DFT results

According to DFT (r2SCAN), bismuth titanium sulfide (BiTi4S8) [F-43m, cubic] has a volume of 21.6 A^3/atom.
At the DFT (r2SCAN) level, Ti6Ga2C [P4/mmm] (-1% uniaxial strain along [001]) shows a volume of 15.0 A^3/atom.
At the SevenNet-l3i5 (machine-learned potential) level, RuFe2Al3 intermetallic [P4/mmm, tetragonal] shows a volume of 12.3 A^3/atom.
According to DFT (r2SCAN), Ti3GaC2 [P63/mmc] has a volume of 12.5 A^3/atom.